With r2SCAN, we obtain for AgZr6N4 in Cmcm a R(450 nm) of 48 %, a R(550 nm) of 54 %, a R(633 nm) of 58 % and a R(650 nm) of 58 %.

With r2SCAN, we obtain for LaNiRhGaSb in P4/nmm a R(450 nm) of 43 %, a R(550 nm) of 49 %, a R(633 nm) of 53 % and a R(650 nm) of 53 %.

Calculations on epsilon-AuSn2 with r2SCAN yield a R(450 nm) of 71 %, a R(550 nm) of 70 %, a R(633 nm) of 70 % and a R(650 nm) of 69 %.

Calculations on Mn2Ni3Si in P6_3/mmc with r2SCAN yield a R(450 nm) of 57 %, a R(550 nm) of 53 %, a R(633 nm) of 61 % and a R(650 nm) of 63 %.

Calculations on Mn2CoAu in P4/mmm with r2SCAN yield a R(450 nm) of 49 %, a R(550 nm) of 54 %, a R(633 nm) of 51 % and a R(650 nm) of 52 %.

Calculations on TiTaRh in Cmcm with r2SCAN yield a R(450 nm) of 54 %, a R(550 nm) of 59 %, a R(633 nm) of 60 % and a R(650 nm) of 60 %.

With r2SCAN, we obtain for Sr2Zn5Si3 in P4mm a R(450 nm) of 54 %, a R(550 nm) of 48 %, a R(633 nm) of 48 % and a R(650 nm) of 48 %.

With r2SCAN+rVV10, we obtain for Ca3Zn2Sb4 in C2/m a R(450 nm) of 46 %, a R(550 nm) of 39 %, a R(633 nm) of 44 % and a R(650 nm) of 44 %.

Calculations on BaAu2Zn in Pnma with r2SCAN yield a R(450 nm) of 54 %, a R(550 nm) of 53 %, a R(633 nm) of 57 % and a R(650 nm) of 57 %.

Calculations on HfTaCo4 in F-43m with r2SCAN yield a R(450 nm) of 60 %, a R(550 nm) of 59 %, a R(633 nm) of 62 % and a R(650 nm) of 61 %.

With r2SCAN, we obtain for La2Pt4Al3Si in P-4m2 a R(450 nm) of 49 %, a R(550 nm) of 47 %, a R(633 nm) of 54 % and a R(650 nm) of 56 %.

Calculations on YRhPtAu in Pmmm with r2SCAN yield a R(450 nm) of 54 %, a R(550 nm) of 57 %, a R(633 nm) of 53 % and a R(650 nm) of 52 %.